Within rVV10, a free-standing 2D crystal of MoSSe (No. 156) (2 layers) is found to have an energy of cleavage of 0.48 J m⁻².

A free-standing 2D crystal of WSeTe (No. 160) (1 layer) was studied in PBE+D3(BJ), where its energy of cleavage equals 0.62 J m⁻².

A free-standing 2D crystal of PbSn3O4 (No. 38) (1 layer) was studied in PBE+D3(BJ), where its energy of cleavage equals 0.53 J m⁻².

Within PBE+D3(BJ), a free-standing 2D crystal of PtPBr (No. 156) (5 layers) is found to have an energy of cleavage of 0.41 J m⁻².